First-principles data

formula & space group & method & unit cell volume (Z = 2) [Å³] \\
\hline
Mg$_{5}$FeS$_{6}$ & C2/m, no. 12 & DFT (PBEsol) & 407.4 \\